First-principles data

Q: What does LAK give for LiInTe2 (P3m1)?
A: The conventional cell volume is 139.5 Å³, the number of atoms in the cell is 4 and the volume per atom is 34.88 Å³.

Q: What does rev-vdW-DF2 give for orthorhombic Ga₂Te₅ (Cmc2₁)?
A: The conventional cell volume (28 atoms) is 897.5 Å³.

Task: estimate the r2SCAN+rVV10 result for trigonal Sr₂TeBr₂ (P3̄m1).
Answer: volume of the unit cell (Z = 1) 174.7 Å³

Task: estimate the r2SCAN result for hexagonal AsF₃ (P6₃/mmc).
Answer: unit cell volume 84.35 Å³ and number of formula units Z 2

Task: estimate the r2SCAN result for tetragonal ordered Ta₀.₅Nb₀.₅Al₃ (P4/mmm).
Answer: volume of the unit cell 125.6 Å³ and number of atoms in the cell 8

Task: estimate the PBEsol result for trigonal Sn₂Pb₂SSe₃ (P3m1).
Answer: unit cell volume 263.7 Å³ and number of atoms in the cell 8

Task: estimate the r2SCAN result for orthorhombic Lu₃BiO₆ (Cmc2₁).
Answer: unit cell volume (40 atoms) 545.6 Å³ and volume per atom 13.64 Å³

Task: estimate the r2SCAN+rVV10 result for cubic Nb₃Sb₂Te₅ (I4̄3m).
Answer: unit-cell volume 956.4 Å³, number of atoms in the cell 40 and volume per atom 23.91 Å³